Calculated properties

Al7Ru8Ta2Si (Amm2) / r2SCAN meta-GGA / net magnetic moment: 0.00 μB per formula unit
Mo3Al2O12 (R-3) / r2SCAN meta-GGA / net magnetic moment: 0.00 μB/formula unit
palmierite-type V2Pb3O8 / r2SCAN meta-GGA / magnetic moment: 0.00 μB/formula unit
Eu2RhH7 (C2/c) / r2SCAN meta-GGA / net magnetic moment: 14.0 μB per formula unit
AlCoAg2S4 (C2) / r2SCAN meta-GGA (remark: another spin order may be lower) / net magnetic moment: 3.05 μB per formula unit
Mn3Cd2O8 (C2/m) / WC / total magnetic moment per formula unit: 9.00 μB
RuNa2O4 (Fddd) / r2SCAN meta-GGA / total spin moment per formula unit: 0.00 μB
CoMg2Ge2O7 (P-42_1m) / r2SCAN meta-GGA / net magnetic moment: 0.00 μB per formula unit
ThGeO4 (I4_1/amd) / r2SCAN meta-GGA / magnetic moment: 0.00 μB per formula unit
Ni5Pr (P6/mmm) / DFT (PBEsol) / net magnetic moment: 0.91 μB per formula unit
NiPtFe (P3m1) / DFT (PBE) (remark: another spin order may be lower) / net moment per formula unit: 3.73 μB
SnFe2Si (P-6m2) / DFT (PBE) (remark: another spin order may be lower) / magnetic moment: 2.59 μB/formula unit
Cu4PtPdCo2 (P4mm) / DFT-LDA (remark: another spin order may be lower) / magnetic moment: 3.74 μB per formula unit
Mn3Al2Si3O12 (Ia-3d) / revPBE+D3 (remark: D3 may have made this false; in its own antiferromagnetic order) / total magnetic moment per formula unit: 0.00 μB
GaLiH4 (C2/c) / r2SCAN meta-GGA / total magnetic moment: 0.00 μB per formula unit
NiBaH4 (Cmcm) / r2SCAN meta-GGA / total spin moment: 0.00 μB per formula unit